Simulation summary

Y6Zn3SiGe2 (C2/m); PBEsol; volume of the conventional unit cell 513.4 Å³; number of atoms in the cell 24